Calculated properties

We ran DFT (PBEsol) on Mg3Cd2Se5 (#119) and found that its unit cell volume is 538.6 Å³, its number of formula units Z is 2 and its volume per atom is 26.93 Å³.
When TiNi6Cd (#123) is calculated with r2SCAN+rVV10, the volume of the unit cell is 94.55 Å³ and the number of formula units Z is 1.
When KLiNb2O6 (#146) is calculated with MACE-MPA-0 (machine-learned potential), the cell volume V (hexagonal axes) is 452.9 Å³ and the number of formula units Z is 3.
We ran DFT (PBEsol) on bcc Al and found that its conventional cell volume is 33.13 Å³ and its number of atoms in the cell is 2.